monoclinic copper zinc oxide Cu3Zn2O5 in P2/m, No. 10
functional: r²SCAN
cell volume V: 220.6 Å³
number of formula units Z: 2
volume per atom: 11.03 Å³

cubic potassium mercury selenide K2HgSe in Fm-3m, No. 225
functional: WC
volume of the unit cell: 483.9 Å³
number of formula units Z: 4

tetragonal barium calcium tungsten sulfide BaCaW2S8 in I-4, No. 82
functional: r²SCAN
volume of the unit cell: 639.5 Å³
number of formula units Z: 2

orthorhombic BaS2O in Aea2, No. 41
functional: HSE
volume of the unit cell (Z = 4): 433.4 Å³

orthorhombic Ti-Rh-Pt compound TiRhPt in Imm2, No. 44
functional: MS-PBEl
cell volume (6 atoms): 88.52 Å³
volume per atom: 14.75 Å³

Ba2ScO3Cl in P4/nmm
functional: r²SCAN
cell volume (Z = 2): 262.7 Å³

tetragonal Hf-Ir-Al compound HfIr4Al3 in P4/mmm, No. 123
functional: LDA
conventional cell volume (8 atoms): 112.7 Å³

tetragonal V-Cr-Fe compound V5CrFe4 in P4/mmm, No. 123
functional: r²SCAN
remark: doubtful
unit cell volume (Z = 1): 127.7 Å³
volume per atom: 12.77 Å³